{"formula": "tetragonal Ti3Fe4Sn intermetallic", "sg": "P4/mmm", "xc": "SCAN", "formation energy [eV per atom]": -0.22}
{"formula": "Sr3BiN(110) deposited on BaMgF4(010)", "xc": "r2SCAN+rVV10", "work of separation [J/m²]": 0.728, "shortest distance across [Å]": 2.42, "interface dipole [eV]": -1.11}
{"formula": "cubic rubidium strontium cadmium fluoride Rb4SrCd3F12", "sg": "Im-3m", "xc": "r²SCAN", "theoretical band gap [eV]": 4.51}
{"formula": "orthorhombic Hf2AgAu intermetallic", "sg": "Pmma", "xc": "r²SCAN", "absorption of a small sphere in water (400 to 700 nm) [μm²/μm³]": 10, "absorption of a small sphere in water (700 to 1350 nm) [μm²/μm³]": 4.4}
{"formula": "monoclinic mercury cadmium oxide HgCdO2", "sg": "C2/m", "case": "O-site vacancy (VO)", "xc": "DD-RSH-CAM", "remark": "further charges may be stable; The perfect crystal gains by a distortion that a defect or a carrier set off in another calculation, so it is probably unstable at 0 K, and these numbers are for the undistorted form", "transition level above valence band (+1/0) [eV]": 1.60, "transition level below conduction band (+1/0) [eV]": 1.27}
{"formula": "rhombohedral scandium zinc tin oxide Sc2ZnSnO6", "sg": "R3", "xc": "DD-r2SCANH", "theoretical band gap [eV]": 5.84}
{"formula": "tetragonal strontium magnesium zinc silicide SrMgZnSi2", "sg": "I-4m2", "case": "with the lattice vectors of SrAgZnSi2", "xc": "PBEsol", "resistivity from phonons at 300 K (in the basal plane) [μΩ cm]": 32.27, "resistivity from phonons at 300 K (along c) [μΩ cm]": 33.27, "electron-phonon coupling constant λ": 0.285, "electrons' mean free path at 300 K [nm]": 9.758}
{"formula": "AlGa3GeO8", "sg": "Cm", "xc": "r²SCAN", "static dielectric constant": 9.5}
{"formula": "RhPtZn6", "sg": "Fmmm", "xc": "r²SCAN", "permittivity at 633 nm (ε1)": -13, "permittivity at 633 nm (ε2)": 14}
{"formula": "C5A3 (Ca5Al6O14)", "xc": "r²SCAN", "electron Frohlich coupling": 2.48, "electron polaron binding [meV]": 157, "electron polaron mass [m_e]": 0.74, "hole Frohlich coupling": 13.6, "mean longitudinal polar phonon [meV]": 61}
{"formula": "rhombohedral Pb3Zn2SeTe4", "sg": "R3m", "xc": "optB88-vdW", "volume [Å³ per atom]": 36.6}
{"formula": "amorphous Fe63Ni23Hf14", "xc": "r²SCAN", "remark": "a learned potential made the glass", "density [g/cm³]": 9.45}
{"formula": "trigonal lanthanum oxide La2O3", "sg": "P-3m1", "case": "with the lattice vectors of Pu2O3", "xc": "HSE06", "remark": "doubtful: it relaxed to a cell whose proportions differ from the given one's by over 8%", "theoretical band gap [eV]": 5.08, "experiment": "unstrained La2O3 (P-3m1): band gap = 6.0 eV (approximate)"}
{"formula": "LaS(100)/CaSe(100) interface", "xc": "r2SCAN+rVV10 with HSE06 band edges", "remark": "this method failed a lab check: a barrier's change between two metals on one substrate", "electron barrier [eV]": 0.451, "hole barrier [eV]": 2.40}
{"formula": "NaLiZn2Br6", "sg": "C2/c", "xc": "r2SCAN+rVV10 shifted to the HSE06 gap", "refractive index at long wavelengths": 1.83, "electronic permittivity": 3.33, "refractive index at 589 nm": 1.86, "birefringence at long wavelengths": 0.007, "birefringence at 589 nm": 0.007, "Abbe number": 31}
{"formula": "orthorhombic Zr2CuGa3 intermetallic", "sg": "Fmmm", "xc": "r²SCAN", "wavelength (dip in reflectance) [nm]": 460, "reflectance (dip in reflectance) [%]": 44}
{"formula": "trigonal BaFeSbO6", "sg": "P312", "case": "with the lattice vectors of BaRuSbO6", "xc": "HSE06", "onset of strong absorption (10 per μm) [eV]": 3.169, "reflectance at 589 nm [%]": 16.42, "refractive index at 589 nm": 2.362, "extinction coefficient at 589 nm": 0.000, "refractive index at 193 nm": 1.555, "extinction coefficient at 193 nm": 0.647}
{"formula": "trigonal gallium aluminum arsenide GaAlAs2", "sg": "P3m1", "case": "(0001) in-plane biaxial strain of +1.5%", "xc": "GFN1-xTB (tight binding)", "energy relative to the unstrained cell [meV/atom]": 4.143, "mean in-plane stress, positive in tension [GPa]": 1.866}
{"formula": "GdAg3P2S8", "sg": "C2/c", "xc": "r²SCAN", "site moments (Gd) [μB]": 6.98}
{"formula": "tetragonal Ca4AgAl intermetallic", "sg": "P4/mmm", "xc": "r²SCAN", "nearest neighbours (Ca–Ag) [Å]": 3.18, "nearest neighbours (Ca–Al) [Å]": 3.22}
{"formula": "orthorhombic ScVNi2Sn2 intermetallic", "sg": "Pmn2_1", "xc": "r²SCAN", "energy above hull [meV/atom]": 0.0, "cohesive energy [eV/atom]": 4.54, "density [g/cm³]": 7.11, "formation energy with spin-orbit coupling [eV/atom]": -0.456}
{"formula": "orthorhombic bismuth vanadium oxide BiVO4", "sg": "Pbcn", "case": "Sn incorporated on the Bi sublattice (Sn_Bi)", "xc": "r2SCAN with HSE06 band edges", "zero phonon line (hole capture at charge -1) [eV]": 1.89, "relaxation energy (hole capture at charge -1) [eV]": 0.83, "mean phonon energy (hole capture at charge -1) [meV]": 53, "lower bound on the Huang Rhys factor (hole capture at charge -1)": 15.9, "classical barrier to nonradiative capture (hole capture at charge -1) [eV]": 0.34, "emission peak if radiative (hole capture at charge -1) [eV]": 1.06}
{"formula": "hexagonal TmFe6Sn6 intermetallic", "sg": "P6/mmm", "xc": "r²SCAN", "field gradient Vzz (Fe) [×10²¹ V/m²]": 3.29, "field gradient's asymmetry (Fe)": 0.73}
{"formula": "zircon-type ScAsO4", "sg": "I41/amd", "case": "Sc vacancy", "xc": "HSE06", "remark": "further charges may be stable", "transition level above valence band (+1/-1) [eV]": 1.45, "transition level below conduction band (+1/-1) [eV]": 4.55, "transition level above valence band (-1/-3) [eV]": 2.02, "transition level below conduction band (-1/-3) [eV]": 3.98}